DFT results

r²SCAN+U run on Li4Cr2(HPO4)3(PO4) (space group P1) finished: total magnetic moment per atom = 0.24 μB per atom
DFT-r2SCAN run on Ca1 Cl2 Eu1 H2 O2 (space group P3m1, no. 156) finished: total magnetic moment per atom = 0.88 μB per atom
DFT-HSE06 run on magnesium nickel oxide MgNiO2 (space group I4_1/amd, no. 141) (remark: not the ground state) finished: total magnetic moment per atom = 0.50 μB per atom
DFT-r2SCAN run on Bi1 Cr1 Ge1 O5 (space group Pbam, no. 55) finished: total magnetic moment per atom = 0.00 μB per atom
DFT-r2SCAN run on MgB12C2 (space group Imma) finished: total magnetic moment per atom = 0.00 μB per atom
DFT-r2SCAN run on Sc7Mg (space group I4mm) finished: total magnetic moment per atom = 0.00 μB per atom
DFT-r2SCAN run on actinium tantalum oxide AcTaO4 (space group I4_1/a, no. 88) finished: total magnetic moment per atom = 0.00 μB per atom
r²SCAN+U run on cubic strontium manganite finished: total magnetic moment per atom = 0.00 μB per atom
DFT-r2SCAN run on tantalum tungsten nitride TaW2N3 (space group P3_121, no. 152) finished: total magnetic moment per atom = 0.00 μB per atom
r²SCAN+U run on B2 Ni1 O6 Zn1 (space group R-3, no. 148) finished: total magnetic moment per atom = 0.00 μB per atom
r²SCAN+rVV10 run on silver bismuth telluride AgBi2Te4 (space group P1, no. 1) finished: total magnetic moment per atom = 0.00 μB per atom
r²SCAN+U run on bismuth copper ruthenium oxide Bi2CuRuO6 (space group P2_1/c, no. 14) finished: total magnetic moment per atom = 0.00 μB per atom
DFT-r2SCAN run on iron orthosilicate (Fe2SiO4) (space group R3m, no. 160) finished: total magnetic moment per atom = 1.14 μB per atom
r²SCAN+rVV10 run on C12H8Br2CoN4 (space group P-1, no. 2) finished: total magnetic moment per atom = 0.00 μB per atom
DFT-r2SCAN run on Sc2SnO5 (space group Cmcm) finished: total magnetic moment per atom = 0.00 μB per atom
DFT-HSE06 run on marcasite-type osmium diphosphide (space group Pnnm, no. 58) finished: total magnetic moment per atom = 0.00 μB per atom
DFT-r2SCAN run on Sc3Zr2Si3 (space group P63/mcm) finished: total magnetic moment per atom = 0.00 μB per atom
DFT-r2SCAN run on Fe2IrPt9 (space group P4/mmm) finished: total magnetic moment per atom = 0.00 μB per atom
DFT-r2SCAN run on B2 Nb1 O6 Sc1 (space group R-3, no. 148) finished: total magnetic moment per atom = 0.00 μB per atom
r²SCAN+rVV10 run on SiSeS (space group P21/c) finished: total magnetic moment per atom = 0.00 μB per atom
DFT-r2SCAN run on Ca9 K2 Ni6 P24 Ru18 (space group Cmm2, no. 35) finished: total magnetic moment per atom = 0.00 μB per atom
r²SCAN+rVV10 run on cesium niobium oxide CsNb3O6 (space group R-3c, no. 167) finished: total magnetic moment per atom = 0.00 μB per atom
r²SCANh run on As4 Be8 Ge7 P12 Pb1 (space group P1, no. 1) finished: total magnetic moment per atom = 0.00 μB per atom
r²SCAN+U run on Cr1 Cs2 O10 P3 (space group P2_1/c, no. 14) finished: total magnetic moment per atom = 0.00 μB per atom
vdW-DF3-opt2 run on C3 Nb4 S2 (space group P-3m1, no. 164) finished: total magnetic moment per atom = 0.00 μB per atom
DFT-r2SCAN run on intermetallic Ca3Pt2Al (space group Fd-3m, no. 227) finished: total magnetic moment per atom = 0.08 μB per atom
r²SCAN+SOC run on intermetallic CaFe2Al3 (space group P4/mmm, no. 123), at the lattice parameters of CaRu2Al3 finished: total magnetic moment per atom = 0.75 μB per atom
DFT-HSE06 run on manganese tin sulfide MnSnS4 (space group P2/m, no. 10), free-standing 2D crystal, 2 ML finished: total magnetic moment per atom = 0.50 μB per atom
DFT-r2SCAN run on samarium oxide (Sm2O3) (space group P-3m1, no. 164) (remark: 4f moments left out) finished: total magnetic moment per atom = 0.00 μB per atom
DFT-r2SCAN run on tantalum tungsten sulfide Ta2WS6 (space group C2/m, no. 12) finished: total magnetic moment per atom = 0.00 μB per atom
DFT-r2SCAN run on cobalt tantalum oxide Co2TaO6 (space group P4_2/mnm, no. 136) finished: total magnetic moment per atom = 0.11 μB per atom
PBEsol+SOC run on manganese palladium oxide MnPdO4 (space group P-1, no. 2) finished: total magnetic moment per atom = 0.00 μB per atom